Computed values

According to Meep, on r²SCAN+D4, TaW₄H (Cmcm) has a polarization extinction ratio (PER) of the wire grid at 248 nm of 38.1 dB and a TM transmittance of the wire-grid polarizer at 248 nm of 45 %. At the Meep, on r²SCAN+rVV10 level, RhCdBi (F-43m) shows a polarization extinction ratio (PER) of the wire grid at 248 nm of 24.4 dB and a TM transmittance of the wire-grid polarizer at 248 nm of 44 %. At the Meep, on r²SCAN with the gap of HSE06 level, Sr₂GaGeN (P2₁/m) shows a polarization extinction ratio (PER) of the wire grid at 248 nm of 27.2 dB and a TM transmittance of the wire-grid polarizer at 248 nm of 44 %.